Computed values

Within r2SCAN, L21 MnRu2Ge is found to have a reflectance (450 nm) of 52 %, a reflectance (550 nm) of 53 %, a reflectance (633 nm) of 52 % and a reflectance (650 nm) of 53 %.
Experiment gives the interface of Si with TiO2 (amorphous) a conduction band offset of 0.1 eV (TiO2's edge is the higher, film). Experiment gives the interface of Si with TiO2 (anatase) a valence band offset of 1 eV (Si's edge is the higher, film, amorphous interfacial layer present, temperature-dependent leakage current). Within r2SCAN+rVV10 with HSE06 band edges, a cubic Si(100)/TiO2(112) [I41/amd] junction is found to have a valence offset (film less substrate) of 2.55 eV and a conduction offset (film less substrate) of 0.07 eV.
Within PET-MAD-S 1.6 (machine-learned potential), the (001) surface of RbCdGeAs2 (P-1) (12.2 Å film) is found to have a surface energy of 0.56 J/m².
Within r2SCAN, Pt7Pd3 (C2/m) is found to have a net magnetic moment of 0.24 μB per atom.
Within r2SCAN, the TiSrO3(11-1) surface (P21/m) (top layer O, then 2 O) is found to have a tensile surface stress averaged over directions of 0.9 N/m.
Within r2SCAN, Mn2Fe (I4/mmm) is found to have a volume of 13.0 Å³ per atom.
YLa3O6 (Ia-3) (temperature: 300) was studied in Boltzmann equation in PET-MAD, on a structure that the potential relaxed and DFT didn't, where its share of the lattice thermal conductivity that is tunnelling between modes at 300 K by the Boltzmann equation in a learned potential equals 10.55 %, its share of the heat-carrying phonons' scattering that is by four-phonon collisions at 300 K by the Boltzmann equation in a learned potential equals 2.3 %, its free path beyond which half of the heat is carried at 300 K by the Boltzmann equation in a learned potential equals 84.1 nm, its lattice thermal conductivity along a at 300 K by the Boltzmann equation in a learned potential equals 5.68 W/(m K), its lattice thermal conductivity along b at 300 K by the Boltzmann equation in a learned potential equals 5.68 W/(m K) and its lattice thermal conductivity along c at 300 K by the Boltzmann equation in a learned potential equals 5.68 W/(m K).
Within rVV10, a two-dimensional (2D) nanosheet of SnSe5 (C2/m) (2-layer stack) is found to have a surface ionization energy of 5.97 eV.
the rock salt MnTe(100) surface (top layer MnTe, then MnTe, from the bulk band edges) was studied in r2SCAN+rVV10, where its surface electron affinity equals 3.77 eV.
Within r2SCAN, Sc8IrIn2 (Immm) is found to have a volume of 22.5 Å³ per atom.
Rh3RuZr4 (P4/mmm) was studied in r2SCAN, where its field gradient Vzz (Ru) equals 1.06 ×10²¹ V/m², its field gradient's asymmetry (Ru) equals 0.00, its quadrupole coupling size (Ru) equals 11.8 MHz and its highest NQR line (Ru) equals 3.55 MHz.
HgRhS2O8 (P-1) was studied in r2SCAN, where its mean electron effective mass equals 4.30 electron masses.
Within r2SCAN, Sn3Au8Sr2Ba (C2/m) is found to have a mean Bader charge (Ba) of 1.36 e, a mean Bader charge (Sr) of 1.46 e, a mean Bader charge (Au) of -0.71 e and a mean Bader charge (Sn) of 0.46 e.
TaTi2 (Cmcm) (at the lattice parameters of Ti2V) was studied in OFR2, where its density of states within about 0.2 eV of the Fermi level equals 1.089 states/eV per atom.
SnCsI2Cl (Cm) was studied in HSE06, where its computed band gap equals 0.70 eV.
Within HSE06 + spin-orbit coupling, Al0.4375Ga0.5625As/Al0.625Ga0.375As on GaAs(001) is found to have an electron barrier from the first layer into the second of -0.071 eV, a hole barrier from the first layer into the second of 0.110 eV, a computed first layer's gap of 1.916 eV and a computed second layer's gap of 1.955 eV.